DFT results

Within r2SCAN with HSE06 band edges, Ag on the Hf site in monoclinic hafnium oxide is found to have a transition level above valence band (-1/-2) of 2.19 eV, a transition level below conduction band (-1/-2) of 3.50 eV, a transition level above valence band (-2/-3) of 3.02 eV and a transition level below conduction band (-2/-3) of 2.67 eV.

O vacancy in Sc2W3O12 [Pbcn] (site 8d at 0.24 0.32 0.49) was studied in DFT-HSE06, where its transition level above valence band (+2/+1) equals 3.54 eV, its transition level below conduction band (+2/+1) equals 2.21 eV, its transition level above valence band (+1/0) equals 3.74 eV and its transition level below conduction band (+1/0) equals 2.01 eV.

Al on the Mg site in MgScGaO4 [Imma] was studied in r2SCAN with HSE06 band edges, where its transition level above valence band (+1/0) equals 4.73 eV and its transition level below conduction band (+1/0) equals 0.04 eV.

Within DFT-HSE06, Li vacancy in LiTlHPO3 [C2] (remark: further charges may be stable) is found to have a transition level above valence band (0/-1) of 0.91 eV, a transition level below conduction band (0/-1) of 4.23 eV, a transition level above valence band (-1/-2) of 5.01 eV and a transition level below conduction band (-1/-2) of 0.13 eV.

Within r2SCAN with HSE06 band edges, Cl on the O site in Pb3GeO5 [P2_1] (2a site at (0.12, 0.69, 0.89)) (remark: further charges may be stable) is found to have a transition level above valence band (+1/0) of 3.27 eV and a transition level below conduction band (+1/0) of 0.03 eV.

Within r2SCAN with HSE06 band edges, S vacancy in sulvanite Cu3NbS4 [P-43m] (remark: further charges may be stable) is found to have a transition level above valence band (+1/0) of 1.27 eV, a transition level below conduction band (+1/0) of 1.36 eV, a transition level above valence band (0/-1) of 2.33 eV and a transition level below conduction band (0/-1) of 0.29 eV.

Within r2SCAN with HSE06 band edges, an interstitial Cu atom in cubic diamond (carbon) is found to have a transition level above valence band (+1/0) of 3.31 eV, a transition level below conduction band (+1/0) of 1.99 eV, a transition level above valence band (0/-1) of 4.66 eV and a transition level below conduction band (0/-1) of 0.64 eV.

Within DFT-HSE06, a W vacancy defect in Ba3W2O9 [R-3c] (remark: further charges may be stable) is found to have a transition level above valence band (-2/-4) of 3.41 eV, a transition level below conduction band (-2/-4) of 1.60 eV, a transition level above valence band (-4/-6) of 3.64 eV and a transition level below conduction band (-4/-6) of 1.37 eV.

W on the Ta site in M-LiTa3O8 (Wyckoff position 8f (0.24, 0.09, 0.75)) was studied in DD-RSH-CAM, where its transition level above valence band (-2/-3) equals 5.81 eV and its transition level below conduction band (-2/-3) equals 0.27 eV.

Within DD-RSH-CAM, N on the O site in Ag2ScInO4 [P-3m1] (Wyckoff position 2d (1/3, 2/3, 0.41)) (remark: further charges may be stable) is found to have a transition level above valence band (0/-1) of 1.68 eV and a transition level below conduction band (0/-1) of 1.24 eV.

Within r2SCAN with HSE06 band edges, Zr on the Y site in YOF (yttrium oxyfluoride) [Pnma] (remark: further charges may be stable) is found to have a transition level above valence band (+1/0) of 5.32 eV and a transition level below conduction band (+1/0) of 1.33 eV.

C on the As site in PtSi3As2 [P1] (1a site at (0.94, 0.56, 0.59)) was studied in r2SCAN with HSE06 band edges, where its transition level above valence band (0/-1) equals 0.01 eV and its transition level below conduction band (0/-1) equals 0.75 eV.

Within r2SCAN with HSE06 band edges, S vacancy in La4Si2O7S3 [I41/amd] (site 4a at 0 0.75 0.12) (remark: further charges may be stable) is found to have a transition level above valence band (+2/+1) of 2.50 eV, a transition level below conduction band (+2/+1) of 1.24 eV, a transition level above valence band (+1/0) of 3.31 eV and a transition level below conduction band (+1/0) of 0.43 eV.

A Se-on-Cd antisite defect in CdSe (cadmium selenide) [P6_3mc] (2a site at (0, 0, 0)) was studied in DFT-HSE06, where its transition level above valence band (+2/+1) equals 0.20 eV, its transition level below conduction band (+2/+1) equals 1.35 eV, its transition level above valence band (+1/0) equals 0.51 eV and its transition level below conduction band (+1/0) equals 1.04 eV.

W on the Ta site in alumotantite (aluminum tantalate) was studied in DD-RSH-CAM, where its transition level above valence band (+1/0) equals 3.82 eV, its transition level below conduction band (+1/0) equals 2.35 eV, its transition level above valence band (0/-1) equals 4.33 eV, its transition level below conduction band (0/-1) equals 1.84 eV, its transition level above valence band (-1/-2) equals 5.40 eV and its transition level below conduction band (-1/-2) equals 0.77 eV.

N on the Te site in Mg2Cd3TeS4 [I-4m2] was studied in r2SCAN+rVV10 with HSE06 band edges (remark: further charges may be stable), where its transition level above valence band (0/-1) equals 0.30 eV and its transition level below conduction band (0/-1) equals 1.47 eV.